* TiAuCuZn (space group No. 216): HSEsol volume 14 Å^3/atom
* La2MgPd2 (space group No. 127): r2SCAN ωp 3.26 eV, rms electron group velocity at EF 3.93 ×10⁵ m/s, ρ0 × λ 19.3 ×10⁻¹⁶ Ω m², smallest intraband plasma frequency 3.15 eV, maximum Drude plasma frequency 3.47 eV, ρλ product along the best axis 15.8 ×10⁻¹⁶ Ω m²
* MgCdGeCl6 (space group P42nm): r2SCAN+rVV10 shifted to the HSE06 gap ordinary index no at 589 nm (E ⊥ c) 2.01, refractive index along the c axis at 589 nm 2.04
* ordered Ga0.8Al0.2Sb (space group No. 160), point defect Sb(Al): r2SCAN+rVV10 with HSE06 band edges (remark: further charges may be stable) zero-phonon line (ZPL) for electron capture at q = +2 0.75 eV, relaxation energy for electron capture in charge state +2 0.09 eV, average phonon energy for electron capture in charge state +2 22 meV, lower limit of the Huang-Rhys parameter for electron capture at q = +2 4.0, classical barrier height Eb for radiationless electron capture at defect charge +2 1.23 eV, emission maximum assuming radiative electron capture by a center of charge +2 0.66 eV
* U3NbSb5 (space group No. 193): r2SCAN+rVV10 magnitude of the spin contribution to the uranium magnetic moment in the presence of SOC 2.31 μB
* DyCoGa5 (space group P4/mmm): r2SCAN (remark: metallic, and in good metals electrons carry most of the heat) electron thermal conductivity ke at 300 K (WF law) 53 W m⁻¹ K⁻¹, Pugh's ductility index (B/G) 1.57, compressional wave velocity 4.76 km s⁻¹, S-wave velocity VS 2.79 km s⁻¹, mean sound velocity vm 3.09 km s⁻¹, Debye temperature TD 359 K, minimum lattice thermal conductivity 0.88 W m⁻¹ K⁻¹
* Ba2PtH6 (space group Cmce): r2SCAN optical dielectric constant 5.71, lattice contribution to the static dielectric constant 8.01, refractive index 2.39, double refraction 0.356, normal-incidence reflectance below the band gap 0.168, electronic polarisability 19.0 Å³ per formula unit
* Ag2HgSiTe2Se2 (space group No. 7): r2SCAN transverse acoustic velocity vT in polycrystalline form 1.295 km s⁻¹, θD from elastic constants 142.5 K
* Cmcm ScSi(001) on P-6m2 WN(0001): r2SCAN+rVV10 interface separation energy 4.42 J/m2, shortest nearest-neighbour distance across the interface 2.52 angstrom, V_CPD -1.77 eV
* TlFe(AsO4)2 (space group I-4m2): r2SCAN + spin-orbit coupling magnetocrystalline anisotropy K 0.051 MJ/m³, E_MAE 0.046 meV per magnetic atom
* GeSiSe3 (space group No. 12), holes: r2SCAN + spin-orbit coupling (remark: The undoped crystal's own electrons and holes change the coefficient by 10 μV/K or more up to 10¹⁸ per cm³ at 900 K, and the second set's often at heavier doping and lower temperature too. Those values hang on the gap, and on giving electrons and holes the same relaxation time. r2SCAN usually makes a gap too narrow. HSE06 gives these bands a gap of 1.55 eV) Seebeck coefficient S at T = 600 K and doping concentration 1e+18 cm⁻³ 637 uV/K, Seebeck coefficient S at T = 600 K and doping concentration 1e+19 cm⁻³ 438 uV/K, Seebeck coefficient S at T = 600 K and doping concentration 1e+20 cm⁻³ 242 uV/K, Seebeck coefficient S at T = 600 K and doping concentration 1e+21 cm⁻³ 48 uV/K
* WCoNi (space group No. 44): r2SCAN ωp 2.53 eV, rms electron group velocity at EF 3.28 ×10⁵ m/s, ρ0 × λ 27.7 ×10⁻¹⁶ Ω m², smallest intraband plasma frequency 2.44 eV, maximum Drude plasma frequency 2.62 eV, ρλ product along the best axis 24.9 ×10⁻¹⁶ Ω m²
* Sr2Sc2(B2O5)(BO3)2 (space group P-1), N on O's site, site 1a at 0 0 0: r2SCAN with HSE06 band edges (remark: further charges may be stable) zero-phonon line (ZPL) for electron capture at q = 0 3.85 eV, relaxation energy for electron capture in charge state 0 1.21 eV, average phonon energy for electron capture in charge state 0 107 meV, lower limit of the Huang-Rhys parameter for electron capture at q = 0 11.4, classical barrier height Eb for radiationless electron capture at defect charge 0 1.43 eV, emission maximum assuming radiative electron capture by a center of charge 0 2.64 eV
* Rb2I3BrF2 (space group I4mm): PBEsol (remark: doubtful) static dielectric constant κ 12
* Ag2HgF8 (space group No. 124): r2SCAN splitting of the top two valence bands 0.00 eV
* Sr6ScGa(BO3)6 (space group R-3): r2SCAN frequency of the most intense Raman mode 335 cm-1, strongest Raman peak area as % of total spectral area 18, Raman efficiency dS/dΩ of the most intense line 21 ×10⁻⁹ per cm per sr, sum of the scattering efficiencies of all Raman lines 110 ×10⁻⁹ per cm per sr, Tr(ε∞)/3 3.12
* Zn3IrSn8 (space group No. 221): HSE06 calculated E_gap 0.0 eV
* MoSbO5 (space group No. 2): r2SCAN+rVV10 total magnetic moment per atom 0.0 Bohr magnetons per atom
* ZnY2O4 (space group No. 227): PBEsol volume 14 Å^3/atom
* La2MgIr4P3 (space group P-4m2): r2SCAN electronic density of states at the Fermi level N(EF) 0.33 per eV per atom
* Sr4Zn (space group No. 139): r2SCAN ρ(300 K) for 8 nm × 8 nm wire (r2SCAN, SOC-corrected where applicable) 34.1 μΩ·cm, Drude relaxation time at 300 K (r2SCAN, with any spin-orbit correction) 18.6 fs, electrical resistivity due to phonon scattering at 77 K in the Ziman approximation, using r2SCAN with any correction for spin-orbit interaction 6.05 μΩ·cm, r2SCAN plasma energy including any spin-orbit correction 3.09 eV, temperature coefficient of the phonon-limited resistivity at 300 K (r2SCAN, with any spin-orbit correction) 0.341 % per K, ratio of the resistivity along the least conductive direction to that along the most conductive 1.49
* Ca3PN (space group Pm-3m): r2SCAN average longitudinal optical (LO) phonon energy 41 meV
* Pb4Sn3WO13 (space group No. 160): r2SCAN calculated minimum vertical band gap in the presence of SOC 2.14 eV
* Bi2Fe2O7 (space group No. 227): r2SCAN+U (remark: has imaginary modes; may be too low, without LO-TO splitting) maximum phonon frequency 528 cm-1
* YNiRuB2 (space group I-4m2): r2SCAN intensity reflection coefficient at 450 nm 45 %, intensity reflection coefficient at 550 nm 51 %, intensity reflection coefficient at 633 nm 51 %, intensity reflection coefficient at 650 nm 50 %
* ScRuIn (space group No. 107): r2SCAN volumetric mass density 7.99 g/cm3, E_hull (compound itself excluded from the hull) -10 meV/atom, cohesion energy 4.75 eV/atom
* ordered Hg0.125Cd0.875Te (space group No. 216), point defect V(Cd)^0, 24g site at (0.0, 0.25, 0.25), under Cd-rich conditions: r2SCAN+rVV10 variation of the total magnetic moment 0.0 μB
* Sr4PtAsO (space group I4mm): r2SCAN+rVV10 L* value 61, CIE a* 9, b* value -9, chroma C* 13
* Sr6N3Br2Cl (space group No. 164): r2SCAN shifted to the HSE06 gap ordinary index no at 589 nm (E ⊥ c) 2.19, refractive index along the c axis at 589 nm 2.20
* Ba4SnSbO (space group Cmcm): r2SCAN+rVV10 stiffness matrix element C44 11.5 GPa, stiffness matrix element C55 21.6 GPa, stiffness matrix element C66 14.7 GPa
* amorphous Si50La38Al7Ti5 oxide: a learned potential specific mass 4.066 g/cm3, atomic number density 68.286 atoms/nm³, average cation coordination number 5.285
* Cu3FeSe4 (space group No. 31): r2SCAN total magnetic moment per atom 0.4 Bohr magnetons per atom